| Compound | Symmetry | System | Theory | Median free path (heat carriers) [nm] | Median speed (heat carriers) [km/s] | Median lifetime (heat carriers) [ps] |
|---|---|---|---|---|---|---|
| Sr2CrVO6 | Fm-3m | at 600 K | r2SCAN+U | 3.6 | 4.1 | 1.5 |
| SbSiTe3 | R-3 | at a temperature of 300 K | r2SCAN+rVV10 | 34 | 1.6 | 20 |
| Sr2CaPtO6 | P2_1/c | at a temperature of 300 K | r2SCAN meta-GGA | 25 | 2.7 | 8.9 |
| RbNd2CuS4 | Cmcm | at a temperature of 300 K | r2SCAN meta-GGA | 36 | 2.2 | 14 |
| Mn2Si(P2O7)2 | C2/c | at 600 K | r2SCAN+U | 2.5 | 2.5 | 1.1 |
| SrVO2(PO4) | P2_1/c | at a temperature of 300 K | r2SCAN meta-GGA | 17 | 2.6 | 5.4 |
| In3AsSe3 | Cm | at a temperature of 600 K | r2SCAN+rVV10 | 8.8 | 1.4 | 6.7 |
| LuCuO2 | R-3m | at a temperature of 600 K | r2SCAN meta-GGA | 57 | 2.8 | 18 |
| SrZn(SeO4)2 | R-3 | at 300 K | r2SCAN meta-GGA | 4.2 | 2.0 | 1.7 |
| SrCu2O3 | Cmmm | at a temperature of 300 K | r2SCAN meta-GGA | 20 | 3.3 | 6.3 |
| CsRbWS4 | P2_1/m | at a temperature of 300 K | r2SCAN+rVV10 | 8.8 | 1.4 | 5.7 |
| BeZnGe2As4 | I-42m | at a temperature of 300 K | r2SCAN meta-GGA | 250 | 2.6 | 75 |
| Na3GaS3 | P2_1/c | at a temperature of 300 K | r2SCAN meta-GGA | 8.1 | 2.2 | 3.2 |
| Tl6TeO12 | R-3 | at a temperature of 300 K | r2SCAN meta-GGA | 50 | 2.0 | 16 |
| 2H-CuScO2 | P6_3/mmc | at a temperature of 600 K | r2SCAN meta-GGA | 31 | 4.1 | 10 |
| RbSm2CuS4 | Cmcm | at 300 K | r2SCAN meta-GGA | 35 | 2.1 | 14 |
| SrCa2As2 | P-3m1 | at a temperature of 300 K | r2SCAN+rVV10 | 26 | 2.5 | 9.1 |
| Bi4Te3Se3 | R3m | at 300 K | r2SCAN+rVV10 | 38 | 1.3 | 24 |